Calculated properties

| compound | space group | case | functional | remark | result |
|---|---|---|---|---|---|
| AgZn2InTe4 | I-42m | vacancy on the Ag sublattice (VAg) | HSE06 hybrid DFT | - | (-/0) acceptor level above the valence band 0.05 eV; (-/0) acceptor level below the conduction band 1.48 eV |
| sodium zinc phosphate (NaZnPO4) | P21/c | vacancy on the O sublattice (VO), Wyckoff 4e, x = 0.31, y = 0.64, z = 0.09 | DD-RSH-CAM | further charges may be stable | (0/2+) transition level above the valence band 4.81 eV; (0/2+) transition level below the conduction band 4.20 eV |
| PtS | P42/m | Er on Pt's site, site 2e at 0 0 0.25 | r2SCAN with HSE06 band edges | 4f levels left out | (0/+) donor level above the valence band 1.21 eV; (0/+) donor level below the conduction band 0.04 eV |
| trigonal potassium hexafluorogermanate | - | Ga on the Ge site (GaGe) | HSE06 hybrid DFT | further charges may be stable | (-/0) acceptor level above the valence band 1.90 eV; (-/0) acceptor level below the conduction band 6.84 eV |